Simulation summary

tetragonal lanthanum tungsten nitride (P4/mbm, tetragonal)
functional: r2SCAN meta-GGA
nearest neighbours (W–N): 2.01 Å
nearest neighbours (La–N): 2.64 Å

tetragonal ZnCu3Ca2Si4 (P-4m2, tetragonal)
functional: r2SCAN meta-GGA
mean Bader charge (Ca): 1.38 e
mean Bader charge (Cu): -0.45 e
mean Bader charge (Zn): 0.03 e
mean Bader charge (Si): -0.36 e

high-temperature monoclinic bismuth orthophosphate, T/K = 300
functional: r2SCAN meta-GGA
lattice thermal conductivity: 3.3 W/(m K)
isotopically pure lattice thermal conductivity: 3.3 W/(m K)
lattice thermal conductivity in 100 nm grains: 2.5 W/(m K)
lattice thermal diffusivity: 1.6 mm²/s
isochoric heat capacity: 2.11 MJ/(m³ K)
heat capacity weighted anharmonic linewidth percent of frequency: 3.2

monoclinic ordered Ga0.25Al0.75N (Pm, monoclinic), Ga-site Si (Si_Ga)
functional: r2SCAN with HSE06 band edges
transition level above valence band (+1/0): 4.88 eV
transition level below conduction band (+1/0): 0.05 eV